Calculated properties

monoclinic RbKMoS₄ (P2₁/m) by r2SCAN+rVV10 => unit cell volume (14 atoms) 397.9 Å³
triclinic C₇H₆N₄O (P1̄) by r2SCAN+rVV10 => volume of the unit cell (36 atoms) 362.0 Å³
monoclinic Au₂In₃ (C2/m) by DFT (PBEsol) => unit-cell volume 229.1 Å³, number of formula units Z 2
tetragonal RuInGa₂ (P4̄2₁m) by r2SCAN+rVV10 => cell volume 303.7 Å³, number of formula units Z 4
tetragonal MgZnTe₂ (P4̄m2) by MACE-MPA-0+D3(BJ) (machine-learned potential) => unit-cell volume 123.6 Å³, number of formula units Z 1
monoclinic CrCo₂ (P2₁/m) by MACE-MPA-0 (machine-learned potential) => cell volume (6 atoms) 63.85 Å³
monoclinic NaZr₂VF₁₁ (C2/m) by DFT (r2SCAN) => unit cell volume (Z = 2) 433.2 Å³
Lu7Pt2S2 (Imm2) by DFT (PBE) => unit cell volume 504.2 Å³, number of atoms in the cell 22, volume per atom 22.92 Å³